First-principles data

crystal & space group & theory & remark & result \\
\hline
BaMn$_2$Sb$_2$ & I4/mmm & vdW-DF-C09 & not the ground state & total magnetic moment per formula unit 7.12 μB \\
Fe$_3$O$_3$(BO$_3$) & P6$_3$/m & r²SCAN & - & total magnetic moment 0.00 μB/formula unit \\
HfFePd$_6$ & P4/mmm & LDA & - & net moment 4.36 μB/formula unit \\
Fe$_3$Ni$_5$ & Pmm2 & GGA-PBE & another spin order may be lower & total spin moment 10.91 μB/formula unit \\
V5S6 & P6322 & r²SCAN & - & magnetic moment 1.00 μB per formula unit \\
CrRu$_2$Si & Fm$\bar{3}$m & GGA-PBE & not the ground state & total spin moment 2.00 μB per formula unit \\
CuCr$_2$P$_2$N$_5$ & Cmc2$_1$ & r2SCAN+rVV10 & - & total magnetic moment 0.00 μB per formula unit \\
BiSb$_{15}$Br$_{48}$ & Cm & HSE06+D3 & - & total spin moment per formula unit 0.00 μB \\
GdOCl & P4/nmm & HSE03 & other calculations of this phase find no net moment & total spin moment per formula unit 7.00 μB \\
CrSi$_4$O$_{10}$ & P$\bar{1}$ & r2SCAN+U & - & total magnetic moment per formula unit 2.00 μB \\
BiMnO$_4$ & I4$_1$/amd & r²SCAN & - & net magnetisation 0.00 μB per formula unit \\
Zr$_8$C$_4$N & R$\bar{3}$m & r²SCAN & - & total magnetic moment 0.00 μB/formula unit \\